Computed values

Crystal	Symmetry	Theory	Result
C54 titanium digermanide	-	PET-OMAD-S (machine-learned potential)	unit cell volume (24 atoms) 371.6 Å³
Rb4Y3PuO8	No. 166	r2SCAN+U	unit cell volume (hexagonal axes) 838.6 Å³; number of atoms in the cell 48
Sc4MgSi2	No. 12	r²SCAN	unit cell volume (Z = 2) 296.2 Å³
ZrAl3-type Pd3In	I4/mmm	OFR2	unit cell volume (16 atoms) 251.3 Å³; volume per atom 15.71 Å³